Calculated properties

Task: estimate the DFT (PBEsol) result for D019 InTi₃.
Answer: volume of the conventional unit cell 139.2 Å³ and number of formula units Z 2

Q: What does PET-OMat-S (machine-learned potential) give for the Pd-Ag-Bi compound Pd₆AgBi [P4/mmm, #123]?
A: The volume of the conventional unit cell (Z = 1) is 133.8 Å³.

Task: estimate the DFT (PBE) result for the gallium tin sulfide Ga₄SnS₇ [Pc, #7].
Answer: volume of the conventional unit cell (Z = 2) 585.6 Å³ and volume per atom 24.40 Å³

Q: What does DFT (PBEsol) give for CsSrAs [P4/nmm]?
A: The volume of the conventional unit cell (6 atoms) is 239.8 Å³.

Task: estimate the TPSS result for the aluminum antimonide AlSb [F4̄3m, #216].
Answer: volume of the conventional unit cell (Z = 4) 239.2 Å³

Q: What does DFT (r2SCAN) give for L12 YPd3 [Pm-3m]?
A: The volume of the conventional unit cell is 68.68 Å³, the number of atoms in the cell is 4 and the volume per atom is 17.17 Å³.

Task: estimate the r²SCAN+U result for V₄MnZnK₄O₁₄ [C2/m, #12].
Answer: volume of the conventional unit cell 805.4 Å³ and number of formula units Z 2

Task: estimate the DFT (PBEsol) result for the Fe-Co-Ni compound Fe₂CoNi [Pmm2, #25].
Answer: volume of the conventional unit cell 128.7 Å³ and number of formula units Z 3